## Na4GaAl2Ge3O12Br (Cc), (1 1 -1) slab
r²SCAN results
specific surface energy: 1.14 J m-2

## TaNi2Te2Se (P21/m)
r2SCAN+rVV10 results
shear elastic modulus: 17.7 GPa
elastic modulus: 45.4 GPa
transverse contraction ratio: 0.28
density ρ: 7.91 g/cm3
bulk modulus: 27.4 GPa
universal anisotropy index (5G_V/G_R + K_V/K_R − 6): 4.5

## Mn2Rh3Sb (P-3m1), (10-10) slab, thickness t = 11.3 Å
PBEsol+DMFT results
maximum dynamically screened moment of a d shell in the paramagnetic state: 4.190 μ_B
largest instantaneous d-shell moment m_inst: 4.258 μ_B

## La3RhIrPtSn3 (P-6)
r²SCAN results
remark: metallic, and in good metals electrons carry most of the heat
Pugh's ratio B/G: 2.32
P-wave velocity V_P: 4.05 km s⁻¹
transverse speed of sound: 2.12 km s⁻¹
average acoustic velocity: 2.37 km s⁻¹
Debye temperature T_D: 247 K
minimal lattice thermal conductivity (k_min): 0.56 W/m-K